Computed values

cubic Mg2Ge | vdW-DF-cx | Hill-averaged Poisson ratio 0.170 | longitudinal sound velocity v_l (polycrystalline) 6.070 km s⁻¹ | polycrystalline shear wave velocity 3.829 km s⁻¹ | Θ_D (elastic) 446.7 K; vs measured: Debye temperature = 492 K (single crystal, from elastic constants)